Simulation summary

| Crystal | Symmetry | System | Method | Cleaving energy [J/m^2] |
|---|---|---|---|---|
| MgMn2O8 | P-3m1 | sheet, 1 layer | PET-OMat-S+D3(BJ) (machine-learned potential) | 0.2 |